We ran HSE06 with spin–orbit coupling on holes in AgScMo2O8 in P-3m1 (remark: The holes are so heavy that they may hop rather than move in bands, which the calculation assumes) and found that its thermoelectric power at 900 K and a carrier density of 1e+18 cm⁻³ is 858 μV/K, its thermoelectric power at 900 K and a carrier density of 1e+19 cm⁻³ is 660 μV/K, its thermoelectric power at 900 K and a carrier density of 1e+20 cm⁻³ is 461 μV/K and its thermoelectric power at 900 K and a carrier density of 1e+21 cm⁻³ is 260 μV/K. When Y4Ni3Bi8 in P-4m2 is calculated with r2SCAN+rVV10, the interband ε_2 at 0.5 eV is 101, the interband ε_2 at 0.75 eV is 47, the interband ε_2 at 1 eV is 29, the interband ε_2 at 1.25 eV is 18, the interband ε_2 at 1.5 eV is 11 and the interband ε_2 at 2 eV is 11. When O on P's site in MgSiP2 in Pna21 (site 4a at 0.05 0.61 0.36, in the growth that favours it most) is calculated with r2SCAN with HSE06 band edges, the E_form at the VBM (q = +1) is 0.91 eV, the E_form at the VBM (q = 0) is 2.06 eV and the E_form at the VBM (q = -1) is 3.51 eV. When Sc2HfZn3 in P4/mmm is calculated with r²SCAN, the rigidity modulus is 51.1 GPa, the Young's modulus (Y) is 130 GPa, the lateral contraction ratio ν is 0.27, the ρ is 7.08 g cm⁻³, the K is 94.5 GPa and the universal anisotropic index is 1.7. When orthorhombic RbI3 in Pnma is calculated with r2SCAN+rVV10, the average vibrational frequency of the rubidium atoms is 61 cm-1 and the average vibrational frequency of the iodine atoms is 70 cm-1. When tetragonal Y2Rh3GaSi4 in P-4m2 is calculated with r²SCAN, the per-atom electron population of the occupied Y(4d) states is 2.1, the centre of gravity of the occupied Y 4d states with respect to the Fermi energy is -2.68 eV, the per-atom electron population of the occupied Rh(4d) states is 8.4, the centre of gravity of the occupied Rh 4d states with respect to the Fermi energy is -3.13 eV, the per-atom electron population of the occupied Ga(4s) states is 1.0 and the centre of gravity of the occupied Ga 4s states with respect to the Fermi energy is -7.98 eV. We ran r2SCAN+rVV10 on rhombohedral Sb8Se9 in R-3m and found that its heat of formation is -0.2 eV per atom. We ran r2SCAN+U+rVV10 on monoclinic Ag2Cu2Cl5 in P21/m and found that its energy above hull (E_hull) is 49 meV atom⁻¹ and its ρ is 4.62 g cm⁻³. When monoclinic Co3Ni2Ir3 in C2/m is calculated with r²SCAN, the compression modulus is 221 GPa. We ran r²SCAN on the (1 1 1) pyrochlore In2Ir2O7 surface (slab: large) and found that its adsorption energy E_ads of O at the r2SCAN level is 1.134 eV. When a nickel dopant on a zinc site in brannerite-type ZnV2O6 (at the chemical potential limit most favorable to the defect) is calculated with r2SCAN with HSE06 band edges, the E_form at the VBM (q = +1) is -0.97 eV, the E_form at the VBM (q = 0) is 0.11 eV and the E_form at the VBM (q = -1) is 3.34 eV. When orthorhombic AgCu2AsO4 in Pmn21 is calculated with r²SCAN, the lowest optical-branch frequency at the BZ center (negative for an imaginary mode) is 50.52 cm-1. We ran r2SCAN with HSE06 band edges on a carbon dopant on a phosphorus site in beta-CdP2 (8b (0.02 0.02 0.63), allowed μ_i giving the lowest defect E_form) and found that its E_form at the VBM (q = +1) is 2.12 eV, its E_form at the VBM (q = 0) is 2.59 eV and its E_form at the VBM (q = -1) is 3.21 eV. In the lab, Eu2O3 (Ia-3) shows a band gap of 4.5 eV. We ran HSE on hexagonal Eu2O3 and found that its calculated energy gap is 3.0 eV. We ran r2SCAN+rVV10 on triclinic AgGaIBr3 in P1 and found that its compression modulus is 13 GPa. When hexagonal Sr3Lu(BO3)3 in P63mc is calculated with r2SCAN+U ΔSCF, scaled to measurement (remark: in a strongly distorted host), the estimated energy of the first Ce³⁺ 4f–5d absorption band is 3.19 eV.